First-principles data

crystal, space group, method, result, measured
KH, Fm-3m, r²SCAN, density ρ 1.47 g/cm^3, density 1.43 g/cm³ (B1)
BaHO₃Sc, Pm, r²SCAN, density ρ 5.07 g/cm^3; energy above the convex hull of competing phases 86 meV/atom; cohesive energy Ec 5.64 eV atom⁻¹, -
BaC₆N₆Nb₂, P6/mmm, r²SCAN, density ρ 3.31 g/cm^3; cohesive energy Ec 5.66 eV atom⁻¹; electronic DOS g(EF) 0.314 per eV per atom, -
zirconium technetium arsenide (Zr₆TcAs₂), P-62m, r²SCAN, density ρ 7.35 g/cm^3; cohesive energy Ec 5.88 eV atom⁻¹; electronic DOS g(EF) 0.943 per eV per atom, -
full-Heusler Ru₂SnTi, -, r²SCAN, density ρ 10.02 g/cm^3; cohesive energy Ec 5.78 eV atom⁻¹, -
potassium barium selenide (K₂Ba₃Se₆), Pmm2, r2SCAN+rVV10, density ρ 4.25 g/cm^3; energy above the convex hull of competing phases 46 meV/atom; cohesive energy Ec 3.94 eV atom⁻¹, -
ErS2, Pnma, r²SCAN, density ρ 6.25 g/cm^3; energy above the convex hull of competing phases 227 meV/atom; electronic DOS g(EF) 0.03 per eV per atom, -
LaScSe3, Pnma, r2SCAN+rVV10, density ρ 5.46 g/cm^3; energy above the convex hull of competing phases -22 meV/atom; cohesive energy Ec 5.50 eV atom⁻¹, -
Cs2MgTi5O12, C2, r2SCAN+rVV10, density ρ 4.18 g/cm^3; energy above the convex hull of competing phases -10 meV/atom; cohesive energy Ec 6.31 eV atom⁻¹, -
B2 BeRh, -, r²SCAN, density ρ 8.80 g/cm^3; cohesive energy Ec 5.25 eV atom⁻¹; electronic DOS g(EF) 0.616 per eV per atom, density 9.036 g/cm³ (X-ray density)
Bi₂F₃MnO₃, P2₁, r2SCAN+rVV10, density ρ 8.01 g/cm^3; energy above the convex hull of competing phases 43 meV/atom; cohesive energy Ec 4.35 eV atom⁻¹, -
K2NiRuH6, Fm-3m, r2SCAN+rVV10, density ρ 4.06 g/cm^3; cohesive energy Ec 2.80 eV atom⁻¹, -
lithium manganese vanadium oxide (LiMnVO₄), Cmcm, r2SCAN+U, density ρ 3.71 g/cm^3; energy above the convex hull of competing phases -5 meV/atom, -
AuBrCl₂, C2/m, rev-vdW-DF2, density ρ 5.08 g/cm^3; energy above the convex hull of competing phases 10 meV/atom, -
lithium aluminum vanadium oxide (Li₅Al₃V₂O₁₀), C2/m, r2SCAN+U, density ρ 3.78 g/cm^3; energy above the convex hull of competing phases 50 meV/atom, -
intermetallic Ti₂NbBi, P4/mmm, r²SCAN, density ρ 8.72 g/cm^3; cohesive energy Ec 4.69 eV atom⁻¹; electronic DOS g(EF) 0.74 per eV per atom, -
Nb2B3, Cmcm, r²SCAN, density ρ 7.19 g/cm^3; energy above the convex hull of competing phases -7 meV/atom; cohesive energy Ec 7.11 eV atom⁻¹; electronic DOS g(EF) 0.27 per eV per atom, -
EuNbO3, Pm-3m, r²SCAN, density ρ 7.42 g/cm^3; energy above the convex hull of competing phases 35 meV/atom; cohesive energy Ec 6.47 eV atom⁻¹; electronic DOS g(EF) 0.28 per eV per atom, -
intermetallic Ti₅Ni₄In, P4/m, r²SCAN, density ρ 6.73 g/cm^3; energy above the convex hull of competing phases 25 meV/atom; cohesive energy Ec 4.80 eV atom⁻¹; electronic DOS g(EF) 0.78 per eV per atom, -
AgPS3, C2/m, PBE, density ρ 3.07 g/cm^3; energy above the convex hull of competing phases 15 meV/atom; cohesive energy Ec 3.21 eV atom⁻¹, -
cesium vanadium telluride (CsVTe₂), I-4m2, PBE, density ρ 4.76 g/cm^3; energy above the convex hull of competing phases 103 meV/atom; cohesive energy Ec 3.25 eV atom⁻¹; electronic DOS g(EF) 0.41 per eV per atom, -
intermetallic V₂ReRu, Fm-3m, r²SCAN, density ρ 11.89 g/cm^3; energy above the convex hull of competing phases 12 meV/atom; cohesive energy Ec 6.16 eV atom⁻¹; electronic DOS g(EF) 0.76 per eV per atom, -
CrB-type SiY, -, r²SCAN, density ρ 4.47 g/cm^3; electronic DOS g(EF) 0.47 per eV per atom, density 4.5 g/cm³ (Bf)
potassium arsenide (K₅As₄), C2/m, r²SCAN, density ρ 2.84 g/cm^3; energy above the convex hull of competing phases -12 meV/atom; cohesive energy Ec 2.33 eV atom⁻¹; electronic DOS g(EF) 0.20 per eV per atom, -